| formula | space group | theory | result |
|---|---|---|---|
| NaMgCoH6 | F-43m | r2SCAN | Co 3d orbital occupancy per atom 8.0; band center ε_3d − E_VBM of occupied Co states -0.73 eV; H 1s orbital occupancy per atom 1.4; band center ε_1s − E_VBM of occupied H states -2.82 eV |
| Bi2ZnO6 | P42/mnm | r2SCAN | interband contribution to ε2 at 3 eV 3.7; interband contribution to ε2 at 5 eV 2.6 |